* intermetallic Mg₃La₃RuPd₂ (space group P6̄2m): PET-OMat-S (machine-learned potential) unit cell volume 213.2 Å³, number of atoms in the cell 9
* Al3PAsSb (space group C222): PET-OMat-S (machine-learned potential) unit cell volume 591.1 Å³, number of atoms in the cell 24, volume per atom 24.63 Å³
* lanthanum nickel oxide LaNiO₃ (space group R3̄): HSE unit cell volume (hexagonal axes, Z = 6) 338.1 Å³
* intermetallic BaPdAuGa₂ (space group P4/nmm): r²SCAN unit-cell volume (Z = 2) 220.3 Å³, volume per atom 22.03 Å³
* LiAgClBr (space group P4/mmm): GGA-PBEsol conventional cell volume 81.54 Å³, number of formula units Z 1
* ZnMo₃Te₂Se₂ (space group P1): r2SCANh cell volume (16 atoms) 353.6 Å³
* K₂LiMn(CO₃)(PO₄) (space group P2₁/m): r2SCAN+U unit-cell volume 362.7 Å³, number of formula units Z 2
* tungsten silicide WSi (space group P4/nmm): WC conventional cell volume (4 atoms) 56.20 Å³, volume per atom 14.05 Å³
* silver indium bismuth oxide Ag₃In₂BiO₆ (space group C2/m): revPBE+D3(BJ) unit cell volume 384.2 Å³, number of atoms in the cell 24
* strontium lead antimonide Sr₂PbSb₂ (space group Cmc2₁): MACE-MPA-0 (machine-learned potential) unit-cell volume 727.3 Å³, number of formula units Z 4
* YPdAu4 (space group F-43m): SevenNet-0 (machine-learned potential) volume of the unit cell 474.3 Å³, number of formula units Z 4
* intermetallic PtPd₃ (space group Cmmm): r2SCAN+D3(BJ)-ATM+SOC cell volume V (Z = 2) 118.9 Å³
* Sr2TeH2 (space group I4/mmm): r2SCAN-L conventional cell volume 224.1 Å³, number of formula units Z 2, volume per atom 22.41 Å³
* strontium lead oxide Sr₃PbO₄ (space group Pm3̄m): AM05+U conventional cell volume (8 atoms) 137.2 Å³, volume per atom 17.15 Å³
* Ga₃Al₂P₂Sb₃ (space group R3m): GGA-PBEsol cell volume (hexagonal axes) 755.9 Å³, number of formula units Z 3
* intermetallic Ta₁₁Cr (space group Cmmm): PET-OMat-S (machine-learned potential) conventional cell volume (24 atoms) 426.0 Å³, volume per atom 17.75 Å³
* defect chalcopyrite ZnIn₂Se₄: GGA-PBE volume of the conventional unit cell 397.2 Å³, number of formula units Z 2
* InSn2Cl5 (space group P21/c): r2SCAN+rVV10 conventional cell volume 873.0 Å³, number of formula units Z 4
* europium tungsten oxide Eu₂W₃O₁₂ (space group C2/c): r2SCAN+D4 conventional cell volume 939.1 Å³, number of atoms in the cell 68
* Th₂MgZnAs₂N₂ (space group P4̄m2): r2SCANh unit cell volume 156.0 Å³, number of atoms in the cell 8, volume per atom 19.50 Å³
* lead phosphide PbP (space group R3m): rVV10 unit cell volume (hexagonal axes) 356.1 Å³, number of atoms in the cell 12
* intermetallic K₂In₃ (space group I4/mmm): GGA-PBEsol volume of the unit cell (Z = 4) 702.4 Å³, volume per atom 35.12 Å³
* YOF (space group P6₃/mmc): r²SCAN unit cell volume 164.8 Å³, number of formula units Z 4
* tetragonal BiOCl (space group P4/nmm): HSE06+D3 cell volume (6 atoms) 107.8 Å³